Simulation summary

compound	space group	theory	result
hexagonal PdMgY	P-62m, No. 189	r²SCAN	plasma energy 3.3 eV; root mean square Fermi speed 0.31 ×10⁶ m/s; states of both spins at Fermi level 0.94 per eV per atom; electron phonon coupling lambda 0.66; transport electron phonon coupling 0.62; phonon energy below which half of the transport coupling lies 12 meV
orthorhombic Mo7Ta	Pmmm, No. 47	r²SCAN	permittivity at 633 nm (ε1) 0.12; permittivity at 633 nm (ε2) 29